Computed values

1. SrMnInP [P4/nmm]: EV93 calculated VBM–CBM gap 0.00 eV
2. monoclinic CoAs2, +0.5% uniaxial strain along [010]: DFT-LDA (remark: doubtful: the k-points may have missed a band edge, or a crossing of bands) calculated VBM–CBM gap 0.20 eV; vs experiment: unstrained CoAs2 (P21/c): band gap 0.35 eV (thermal gap, approximate)
3. Ag4V2O7 [Pbca]: B3LYP (remark: it relaxed far from the starting structure) calculated VBM–CBM gap 3.43 eV
4. C16H14O5 [P-1]: HSE06 hybrid DFT calculated VBM–CBM gap 2.48 eV
5. LiBa4Bi3O12 [Im-3m]: B3PW91 calculated VBM–CBM gap 2.37 eV
6. Al3N2Sb [P3m1]: revTPSS calculated VBM–CBM gap 0.00 eV
7. AgBe4Au7O16 [C2/m]: DD-r2SCANH with spin-orbit coupling calculated VBM–CBM gap 2.26 eV
8. Cu3Fe2(SeO3)6 [P21/c]: HSE06 hybrid DFT calculated VBM–CBM gap 3.36 eV
9. TiFe2Pd6 [Fmmm]: HSE06 hybrid DFT calculated VBM–CBM gap 0.00 eV
10. Cd2SiO4 [Fddd]: GW (G0W0@r2SCAN) calculated VBM–CBM gap 3.80 eV
11. K2Cu2Te5 [Cmcm]: HSE06 hybrid DFT calculated VBM–CBM gap 0.37 eV
12. GaSiO3 [P-31m], +1.5% shear strain between [0001] and [11-20]: HSE06 hybrid DFT calculated VBM–CBM gap 5.44 eV